## AsCl3 [P212121]
r2SCAN+rVV10 results
unit cell volume: 438.1 Å³
number of atoms in the cell: 16

## GaAlS3 [Cmc21]
rVV10 results
unit-cell volume: 403.1 Å³
number of formula units Z: 4

## B2PSb [P-4m2]
DFT-LDA results
unit cell volume: 56.32 Å³
number of atoms in the cell: 4

## CaPb5SnGeO2 [Amm2]
DFT (PBEsol) results
unit cell volume: 479.1 Å³
number of atoms in the cell: 20

## Mn2PtCu [F222]
r2SCAN+rVV10 results
remark: not the ground state
volume of the conventional unit cell: 223.7 Å³
number of atoms in the cell: 16

## Y2Pt6Si [C2/m]
r2SCAN meta-GGA results
unit-cell volume (18 atoms): 317.9 Å³
volume per atom: 17.66 Å³

## TiNb2CN2 [P-6m2]
SevenNet-l3i5 (machine-learned potential) results
unit cell volume: 66.96 Å³
number of formula units Z: 1

## Hf2Ti3MoSi4 [Pm]
PET-OMat-S (machine-learned potential) results
cell volume V (10 atoms): 160.5 Å³

## ordered LaPd2Zn0.5Hg1.5 [C222]
r2SCAN meta-GGA results
cell volume: 433.4 Å³
number of atoms in the cell: 20

## ErCuAs2 [P4/nmm]
MACE-MPA-0 (machine-learned potential) results
remark: not the ground state
volume of the conventional unit cell: 148.4 Å³
number of atoms in the cell: 8

## Ru2TaGe [I4/mmm]
r2SCAN meta-GGA results
cell volume (Z = 2): 117.2 Å³
volume per atom: 14.65 Å³

## MgSc2C [R-3m]
vdW-DF3-opt1 results
unit-cell volume (hexagonal axes): 224.7 Å³
number of atoms in the cell: 12